Computed values

tetragonal SnLaSe [P4/nmm] by r²SCAN+rVV10 → field gradient Vzz (La) 1.69 ×10²¹ V/m², field gradient's asymmetry (La) 0.00, quadrupole coupling size (La) 8.40 MHz, highest NQR line (La) 1.80 MHz, field gradient Vzz (Sn) -21.4 ×10²¹ V/m², field gradient's asymmetry (Sn) 0.00
Ba3(AsO4)2 [R-3m], Ba vacancy, site 6c at 0 0 0.21, in the growth that favours it most by r²SCAN with HSE06 band edges → formation energy with Fermi level at valence band top (charge +1) 2.66 eV, formation energy with Fermi level at valence band top (charge -1) 3.94 eV, formation energy with Fermi level at valence band top (charge -2) 5.62 eV
rhombohedral ZrAg2Cl6 [R-3] by PET-MAD-S 1.6 (machine-learned potential) → volume 25.5 Å³/atom
CsPuCl6 [C2/m] by r²SCAN+rVV10 → hole mass (at 7° from the normal to the ab plane) 7.7 m_e, hole mass (along b) 8.5 m_e, hole mass (at 7° from a) 18 m_e